Simulation summary

At the r2SCAN meta-GGA level, BaIrAuGa$_2$ in P4/mmm shows an E$_{hull}$ of 88 meV atom⁻¹, an E$_{coh}$ of 4.23 eV per atom, a Fermi-level density of states of 0.30 per eV per atom, a Sommerfeld parameter γ from the bare DOS at E$_F$ of 3.55 mJ/(mol K²), a mass density of 9.09 g/cm3 and a SOC-corrected formation energy of -0.572 eV per atom.

At the r2SCAN meta-GGA level, SrLa$_3$Ru in Cmmm shows an E$_{hull}$ of 55 meV atom⁻¹, an E$_{coh}$ of 4.14 eV per atom, a Fermi-level density of states of 1.02 per eV per atom, a Sommerfeld parameter γ from the bare DOS at E$_F$ of 11.95 mJ/(mol K²) and a mass density of 5.29 g/cm3.